Within evGW0@r²SCAN, Cu2MoO4 (space group No. 15) is found to have a calculated smallest direct gap of 1.966 eV.

Within GGA-PBEsol, ScKF4 (space group No. 123) is found to have a calculated smallest direct gap of 5.225 eV.

Within vdW-DF2, KTlH2Br4 (space group No. 97) is found to have a calculated smallest direct gap of 3.732 eV.

Measurements on ZrS3 (P21/m) find a smallest direct gap of 2.57 eV (ZrSe3 type, single crystal, E perpendicular to b, optical absorption). Within r²SCAN+D3(BJ), ZrS3 (zirconium trisulfide) (space group No. 11) is found to have a calculated smallest direct gap of 1.553 eV.

Pb2Sn2CdTe5 (space group No. 156) was studied in HSE06, where its calculated smallest direct gap equals 1.160 eV and its hole mass (harmonic mean over directions) equals 0.537 m_e.

ordered AgBTe0.5SSe0.5 (space group No. 5) ((001) plane strained biaxially by +1.2%) was studied in RS-DDH, where its calculated smallest direct gap equals 2.220 eV.

Experimentally, Al0.5In0.5N (alloy, wurtzite, P63mc) has an optical gap of 2.56 eV (film, sputtered on sapphire, degenerate n-type 10^20-10^21 cm-3, Burstein-Moss shifted). ordered Al0.5In0.5N (space group No. 115) (uniaxially strained by +1% along [100]) was studied in optB88-vdW, where its calculated smallest direct gap equals 1.010 eV.

The (110) surface of MgTl2Cl4 (space group C2/m) (10.8 Å film) was studied in HSE06, where its calculated smallest direct gap equals 4.692 eV.

Within HSE12, antiperovskite Sr3SnO (space group No. 221) (uniaxially strained by +1.6% along [001]) is found to have a calculated smallest direct gap of 0.316 eV, an energy relative to the unstrained cell of 2.042 meV/atom and a uniaxial stress, positive in tension of 1.540 GPa.

LuTaN2 (space group P63/mmc) was studied in HSE06 (remark: doubtful), where its calculated smallest direct gap equals 0.751 eV.

CdHgZn5S7 (space group No. 160) was studied in CAM-B3LYP, where its calculated smallest direct gap equals 4.586 eV.

B5AlP5As (space group No. 156) was studied in M06-SX, where its calculated smallest direct gap equals 2.092 eV.

LaScAl2O6 (space group No. 164) was studied in optB88-vdW, where its calculated smallest direct gap equals 3.899 eV.

ordered Sn0.5Ge0.5O2 (space group No. 119) ((001) plane strained biaxially by -1.6%) was studied in HSE06, where its calculated smallest direct gap equals 3.844 eV.

Within QSGW, BaPdO3 (space group No. 186) is found to have a calculated smallest direct gap of 4.198 eV.

Within B1WC, ordered Cd0.5Hg0.25Zn0.25Te (space group No. 8) is found to have a calculated smallest direct gap of 1.053 eV.